First-principles data

Mg3NiAg2 (P4/mmm) | r²SCAN | ρλ product along the least favorable axis 14.5 ×10⁻¹⁶ Ω m²
tetragonal Au$_2$Nb$_3$ (I4/mmm) | r²SCAN | ρλ product along the least favorable axis 22.4 ×10⁻¹⁶ Ω m²